Simulation summary

We ran r²SCAN on HfCuKTeSe₂ in C2/m, No. 12 and found that its modulus of elasticity in shear is 20 GPa and its elastic modulus is 51 GPa. When Ba3ZrNb2O9 in P-3m1 is calculated with r²SCAN, the net spin moment is 0.03 μ_B/atom.